DFT results

formula, symmetry, theory, result
CsCl-type CaPd, Pm-3m, mBEEF, cell volume 44.81 Å³; number of formula units Z 1; volume per atom 22.40 Å³
InTiZnGa, #47, vdW-DF-cx, unit-cell volume 66.56 Å³; number of formula units Z 1; volume per atom 16.64 Å³
Sr₂Mg₅Si₃, #99, WC, volume of the unit cell 235.7 Å³; number of atoms in the cell 10
Mg₂Nb₂O₇, #12, HSE06, conventional cell volume 296.4 Å³; number of formula units Z 2
B1 CsBr, -, r2SCAN, conventional cell volume 392.4 Å³; number of formula units Z 4
Zn₃InAlSe₃S₃, #1, PET-OMat-S (machine-learned potential), unit cell volume 263.8 Å³; number of atoms in the cell 11; volume per atom 23.98 Å³
Ag2ZnSnS4, I-42m, LDA, unit-cell volume 350.6 Å³; number of atoms in the cell 16; volume per atom 21.92 Å³
Mn₆GaBi, #187, SevenNet-0 (machine-learned potential), conventional cell volume (Z = 1) 112.0 Å³